With MACE-MPA-0+D3(BJ) (machine-learned potential), we obtain for InHg2AgSe2S2 [Fmm2] a formation energy of -0.3 eV/atom.
Calculations on Zr3Lu [P4/mmm] with HSE06 yield a formation energy of 0.1 eV/atom.
Calculations on ZnCd3MgTe5 [R3m] with PBEsol yield a formation energy of -0.5 eV/atom.
With LDA, we obtain for Ti4AlN5 [R-3m] a formation energy of -2.0 eV/atom.
Calculations on Al9Rh3Mg2 [C2/c] with r²SCAN yield a formation energy of -0.6 eV/atom.
With r²SCAN, we obtain for AgRh2 [P-3m1] a formation energy of 0.2 eV/atom.
With PBEsol+D3(BJ), we obtain for Pb2ZnMgAs4 [I-4] a formation energy of 0.1 eV/atom.
With r2SCAN+rVV10, we obtain for Cs2GdYS4 [P-3m1] a formation energy of -2.2 eV/atom.
Calculations on GaInS2Se [Cmc2_1] with LDA (remark: doubtful: it includes the strain energy of another functional's geometry) yield a formation energy of -0.7 eV/atom.
With r2SCAN+rVV10, we obtain for C4H10CuIN2 [C2/m] a formation energy of -0.2 eV/atom.
Calculations on Y2PdAl3 [P63/mmc] with r²SCAN yield a formation energy of -0.7 eV/atom.
With r²SCAN, we obtain for CdPbSe2 [P3m1] a formation energy of -0.6 eV/atom.
With r2SCAN+U, we obtain for Pt2CuK2O6 [C2/m] a formation energy of -1.1 eV/atom.
Calculations on Sc2CO [Pmmn] with r²SCAN yield a formation energy of -2.1 eV/atom.
Calculations on Pd3P2S8 [P-3m1] with vdW-DF3-opt2 yield a formation energy of -0.3 eV/atom.
Calculations on InNi2Co [I-4m2] with PBEsol yield a formation energy of 0.0 eV/atom.
Calculations on In3TaTi6 [P2_1/m] with r²SCAN yield a formation energy of -0.2 eV/atom.
With r²SCAN, we obtain for GdSF [P4/nmm] a formation energy of -3.3 eV/atom.
With r²SCAN, we obtain for GaZnPS [R3m] a formation energy of -0.7 eV/atom.
Calculations on Zn2Cu2La3Si4 [Immm] with r²SCAN yield a formation energy of -0.7 eV/atom.
With r²SCAN, we obtain for PdMg3Ca [Cmmm] a formation energy of -0.4 eV/atom.
With r2SCAN+rVV10, we obtain for SnBaS3 [Cmcm] a formation energy of -1.3 eV/atom.
Calculations on RhW4 [I4/m] with r²SCAN yield a formation energy of 0.2 eV/atom.
Calculations on Ni2CuCr [F222] with MACE-MPA-0 (machine-learned potential) yield a formation energy of 0.1 eV/atom.